DFT results

- SbAsSe3 (No. 11), electron carriers: r2SCAN + spin-orbit coupling (remark: The undoped crystal's own electrons and holes change the coefficient by 10 μV/K or more up to 10¹⁹ per cm³ at 600 K and up to 10²⁰ at 900 K, and the second set's often at heavier doping and lower temperature too. Those values hang on the gap, and on giving electrons and holes the same relaxation time. r2SCAN usually makes a gap too narrow. HSE06 gives these bands a gap of 0.54 eV) 900 K Seebeck coefficient when doped to 1e+18 carriers per cubic centimeter -52 μV/K, 900 K Seebeck coefficient when doped to 1e+19 carriers per cubic centimeter -101 μV/K, 900 K Seebeck coefficient when doped to 1e+20 carriers per cubic centimeter -246 μV/K, 900 K Seebeck coefficient when doped to 1e+21 carriers per cubic centimeter -132 μV/K